Simulation summary

According to r2SCAN, La2Pt4Sb3As in P-4m2 has an avg. Im ε_inter for λ from 800 to 2500 nm of 32.

At the r2SCAN level, YCoSi2 in Cmcm shows an avg. Im ε_inter for λ from 800 to 2500 nm of 24.